Calculated properties

We ran r2SCAN on Sc₆GaAl (P4/mmm, tetragonal) and found that its unit cell volume (8 atoms) is 172.2 Å³.
When CsGeON (Pca21) is calculated with r2SCAN, the unit cell volume (16 atoms) is 296.8 Å³.
We ran r2SCAN+U on CrTa₂O₆ (C2/m, monoclinic) and found that its unit cell volume (Z = 2) is 224.3 Å³ and its volume per atom is 12.46 Å³.
We ran r2SCAN+rVV10 on MgIn₆As₄Se₄ (F4̄3m, cubic) and found that its unit cell volume is 1726 Å³, its number of atoms in the cell is 60 and its volume per atom is 28.76 Å³.
When MgB2C2 (Cmce) is calculated with HSE06, the unit cell volume is 758.4 Å³, the number of formula units Z is 16 and the volume per atom is 9.480 Å³.
When VTaFe₄ (F4̄3m, cubic) is calculated with r2SCAN, the unit cell volume (Z = 4) is 311.3 Å³ and the volume per atom is 12.97 Å³.
We ran r2SCAN on Co₂SiO₄ (Fd3̄m, cubic) and found that its unit cell volume is 538.2 Å³, its number of formula units Z is 8 and its volume per atom is 9.610 Å³.
We ran r2SCAN on Mn₂Ga₃ (I4/mmm, tetragonal) and found that its unit cell volume (Z = 2) is 145.4 Å³.
When Ba₉Nb₁₀O₃₀ (P1̄, triclinic) is calculated with r2SCAN, the unit cell volume (Z = 1) is 679.6 Å³ and the volume per atom is 13.87 Å³.
We ran LDA on TiCl₄ (P2/c, monoclinic) and found that its unit cell volume is 223.1 Å³ and its number of atoms in the cell is 10.
When Mg5Pt3 (Cmmm) is calculated with PBEsol, the unit cell volume is 261.9 Å³ and the number of atoms in the cell is 16.
We ran SG4 on TiPtO₄ (I4₁md, tetragonal) and found that its unit cell volume is 255.7 Å³ and its number of formula units Z is 4.
We ran PBEsol on Al₃CuS₃Te₂ (P6̄2m, hexagonal) and found that its unit cell volume is 250.5 Å³, its number of formula units Z is 1 and its volume per atom is 27.84 Å³.
When cubic RbCdF3 (Pm-3m) is calculated with r2SCAN, the unit cell volume is 86.82 Å³, the number of atoms in the cell is 5 and the volume per atom is 17.36 Å³.
When Y3Cd2Ag (P4/mmm) is calculated with PET-MAD-S 1.6 (machine-learned potential), the unit cell volume (6 atoms) is 151.9 Å³.
We ran r2SCAN on Na₂TlAgF₆ (R3, rhombohedral) and found that its unit cell volume (hexagonal axes, 30 atoms) is 441.0 Å³ and its volume per atom is 14.70 Å³.